{"formula": "bismuth oxychloride/MoSi2N4 bilayer", "xc": "r2SCAN+rVV10 with HSE06 band edges", "remark": "this method failed a lab check: barrier for holes", "valence band discontinuity ΔE_v (positive if higher in MoSi2N4) [eV]": 2.25}
{"formula": "gallium selenide/ZnPS3 bilayer", "xc": "r2SCAN+rVV10 with HSE06 band edges", "remark": "this method failed a lab check: barrier for holes", "valence band discontinuity ΔE_v (positive if higher in ZnPS3) [eV]": -0.443}
{"formula": "tungsten ditelluride/platinum disulfide bilayer", "xc": "r2SCAN+rVV10 with HSE06 band edges", "remark": "this method failed a lab check: barrier for holes", "valence band discontinuity ΔE_v (positive if higher in PtS2) [eV]": -2.017}
{"formula": "CdPSe3/WSTe bilayer", "xc": "r2SCAN+rVV10 with HSE06 band edges", "remark": "this method failed a lab check: barrier for holes", "valence band discontinuity ΔE_v (positive if higher in WSTe) [eV]": 1.59}
{"formula": "PtSeTe/WTeSe bilayer", "xc": "r2SCAN+rVV10 with HSE06 band edges", "remark": "this method failed a lab check: barrier for holes", "valence band discontinuity ΔE_v (positive if higher in WTeSe) [eV]": -0.522}
{"formula": "tellurium dioxide/tin diselenide bilayer", "xc": "r2SCAN+rVV10 with HSE06 band edges", "remark": "this method failed a lab check: barrier for holes", "valence band discontinuity ΔE_v (positive if higher in SnSe2) [eV]": 0.131}
{"formula": "GaSe on In2Se3-oct", "xc": "r2SCAN+rVV10 with HSE06 band edges", "remark": "this method failed a lab check: barrier for holes", "valence band discontinuity ΔE_v (positive if higher in In2Se3-oct) [eV]": -0.440}
{"formula": "CaFI/hafnium disulfide bilayer", "xc": "r2SCAN+rVV10 with HSE06 band edges", "remark": "this method failed a lab check: barrier for holes", "valence band discontinuity ΔE_v (positive if higher in HfS2) [eV]": 0.156}